According to G0W0@r2SCAN, Ag2SiS3 (P2_1/c) has a complexity factor of the electrons by G0W0 of 1, an electron mass by G0W0, in the lightest direction of 0.24 mₑ, an electron mass by G0W0, in the heaviest direction of 0.29 mₑ, an assured complexity factor of the electrons by G0W0 of 1 and an assured density-of-states mass of the electrons by G0W0 of 0.25 mₑ.